DFT results

formula; space group; system; theory; remark; result
InScO3; R3c; -; HSE06; -; "computed least direct gap 4.44 eV; computed band gap with spin-orbit coupling 4.44 eV"
BeYCsTe3; Cmcm; -; r²SCAN+rVV10; -; mean electron mass 0.54 electron masses
K2TiF5; Pnma; -; r²SCAN+U; -; "electrons per atom (filled shells, K 3p) 6.0; band centre from the valence band top (filled shells, K 3p) -13.86 eV; electrons per atom (filled shells, Ti 3d) 2.0; band centre from the valence band top (filled shells, Ti 3d) -3.68 eV; electrons per atom (filled shells, F 2p) 5.7; band centre from the valence band top (filled shells, F 2p) -5.58 eV"
NiZr2GeSi; C2/m; -; r2SCAN; metallic, and in good metals electrons carry most of the heat; "bulk over shear modulus 1.79; longitudinal sound speed 6.30 km/s; transverse sound speed 3.57 km/s; mean sound speed 3.97 km/s; Debye temperature 465 K; minimum lattice thermal conductivity 1.2 W/(m K)"
Al7InN8; Cm; -; r2SCAN; -; specific heat at 300 K 0.607 J/(g K)
Ca3P14; P21/c; -; r²SCAN shifted to the HSE06 gap; -; "computed onset above band gap 0.46 eV; onset of direct absorption at 10 per μm 2.86 eV; direct absorption at 589 nm 0.00 per μm; efficiency of an ideal solar cell 0.5 μm thick by direct absorption 9.3 %"
rutile SnO2; -; defect pair of oxygen-site nitrogen and tin-site antimony; r2SCAN; "N_O–Sb_Sn(+6) may not be converged; the host may rearrange around N_O–Sb_Sn(+6)"; metastable transition level above valence band (+6/+5) 0.13 eV
Ni4Si3; Pnma; -; r2SCAN; -; computed band gap 0.00 eV
Sc2Se3O10; P21/c; n-type carriers; r²SCAN+SOC; The electrons are so heavy that they may hop rather than move in bands, which the calculation assumes; "highest power factor over relaxation time (300 K) 5.7 ×10¹⁰ W/(m K² s); highest power factor over relaxation time (600 K) 5.7 ×10¹⁰ W/(m K² s); highest power factor over relaxation time (900 K) 5.1 ×10¹⁰ W/(m K² s)"
URe2; Cmcm; -; OFR2; doubtful: it includes the strain energy of another functional's geometry; energy of formation 0.01 eV per atom
ScTi2N; Cmmm; -; r2SCAN; -; net moment 0.00 μB per atom
PbBaO2; P21/c; -; r²SCAN shifted to the HSE06 gap; -; "onset of direct absorption at 1 per μm 3.09 eV; computed onset above band gap 0.22 eV; onset of direct absorption at 10 per μm 3.54 eV; direct absorption at 589 nm 0.00 per μm; efficiency of an ideal solar cell 0.5 μm thick by direct absorption 3.4 %"